Task: estimate the r²SCAN result for YMn4Si2 (space group Cmmm).
Answer: E above hull 52 meV atom⁻¹, E_coh 4.20 eV atom⁻¹, total DOS at the Fermi energy 0.33 per eV per atom, γ_bare 5.39 mJ/(mol K²) and theoretical density 5.56 g/cm3